Simulation summary

Compound & Symmetry & Case & Theory & Remark & Result & lab value \\
\hline
CaPb2Sn3Se6 & C2/m & - & r2SCAN+rVV10 & - & average Bader volume of Ca 14.2 Å3; average Bader volume of Pb 25.6 Å3; average Bader volume of Sn 23.7 Å3; average Bader volume of Se 32.4 Å3 & - \\
triclinic Li$_{2}$CrV(P$_{2}$O$_{7}$)$_{2}$ & P1 & - & r2SCAN+U & - & μ_Cr 2.43 μ_B; μ_V 1.55 μ_B & - \\
cubic Ni$_{5}$AuSe$_{8}$ & F$\bar{4}$3m & - & r2SCAN meta-GGA & - & V$_{zz}$ at the Au nucleus 0.00 ×10²¹ V/m² & - \\
α-KMo$_{2}$O$_{2}$(PO$_{4}$)(P$_{2}$O$_{7}$) & - & - & r2SCAN+U & - & second-order elastic constant C$_{44}$ 23.1 GPa; second-order elastic constant C$_{55}$ 37.7 GPa; second-order elastic constant C$_{66}$ 31.6 GPa; second-order elastic constant C$_{15}$ -0.7 GPa; second-order elastic constant C$_{25}$ -3.3 GPa; second-order elastic constant C$_{35}$ 9.6 GPa & - \\
cubic pyrochlore Ca$_{2}$Ta$_{2}$O$_{7}$ & - & - & HSE06 hybrid DFT & - & theoretical VBM–CBM gap 3.79 eV & - \\
monoclinic TeOF$_{2}$ & P2$_{1}$ & - & r2SCAN+rVV10 and r2SCAN & - & electron polaron coupling constant α 5.44; electron polaron stabilization energy 284 meV; hole Fröhlich parameter α$_{h}$ 6.85; effective LO phonon energy ħω_LO 49 meV & - \\
chalcopyrite AgInS2 & I-42d & - & r2SCAN meta-GGA & - & crystal density 4.83 g/cm3; decomposition energy (negative if stable) -32 meV per atom & density = 5 g/cm³ (chalcopyrite, low-temperature form) \\
trigonal SrInP & P3m1 & - & MVS & - & effective mass of electrons 0.53 m_0 & - \\
monoclinic ErCl$_{3}$ & C2/m & - & r2SCAN+rVV10 & - & incompressibility 14 GPa & - \\
Y4PdSn8 & Pmm2 & - & r2SCAN meta-GGA & - & (ρλ)_max (worst transport axis) 57.2 ×10⁻¹⁶ Ω m² & - \\
monoclinic BaZnPuO$_{5}$ & C2/c & - & r2SCAN meta-GGA & - & effective mass of electrons 8.50 m_0 & - \\
rhombohedral Cs$_{2}$NaAg$_{3}$F$_{12}$ & R$\bar{3}$ & - & r2SCAN meta-GGA & - & formation energy relative to the convex hull 4 meV per atom; cohesive energy E$_{c}$ 3.11 eV per atom; crystal density 4.43 g/cm3 & - \\
tetragonal MoPt$_{3}$Zn$_{2}$ & P4/mmm & - & r2SCAN meta-GGA & - & Im ε$_{inter}$ at ħω = 0.5 eV 45; Im ε$_{inter}$ at ħω = 0.75 eV 34; Im ε$_{inter}$ at ħω = 1 eV 39; Im ε$_{inter}$ at ħω = 1.25 eV 39; Im ε$_{inter}$ at ħω = 1.5 eV 29; Im ε$_{inter}$ at ħω = 2 eV 27 & - \\
huntite-type samarium ferroborate & - & - & r2SCAN+U & has imaginary modes & most imaginary phonon frequency -23 cm^-1; upper limit of the phonon spectrum 1410 cm^-1; maximum ω$_{LO}$(Γ) 1401 cm^-1 & - \\
monoclinic NiCo(TeO$_{3}$)$_{2}$ & C2 & - & HSE06 hybrid DFT & - & theoretical direct band gap 4.12 eV; theoretical SOC-corrected band gap 3.68 eV & - \\
3C-SiC & F$\bar{4}$3m & (O$_\text{C}$ + P$_\text{Si}$) complex & HSE06 hybrid DFT & - & ε(3+/2+) − E$_{v}$ 0.31 eV; E$_{c}$ − ε(3+/2+) 1.92 eV; ε(2+/1+) − E$_{v}$ 1.03 eV; E$_{c}$ − ε(2+/1+) 1.20 eV & - \\